Calculated properties

Calculations on NF3 in P63mc with HSE06+D3 yield a magnetic moment per formula unit of 0.00 μB.
Calculations on CoPd in P3m1 with TM (remark: another spin order may be lower) yield a total magnetic moment per formula unit of 2.11 μB.
With DFT (LDA), we obtain for CaFeSn$_{3}$ in I4mm a total magnetic moment of 1.34 μB per formula unit.
With DFT (LDA), we obtain for L12 MnPd3 in Pm-3m (remark: other calculations of this phase find no net moment) a net magnetic moment of 4.21 μB/formula unit.
Calculations on RbMnZrF$_{7}$ in Cmcm with r²SCAN+U (remark: the magnetic order is undecided) yield a magnetic moment of 5.0 μB per formula unit.
Calculations on MnGe$_{2}$ in Fmmm with DFT-HSE06 (remark: another spin order may be lower) yield a total magnetic moment of 2.6 μB per formula unit.
With revTPSS, we obtain for Fe$_{2}$CoNi in P4mm (remark: another spin order may be lower) a magnetic moment of 7.89 μB/formula unit.
With DFT-PBEsol, we obtain for CrNbCSi in R3m a total magnetic moment of 0.45 μB/formula unit.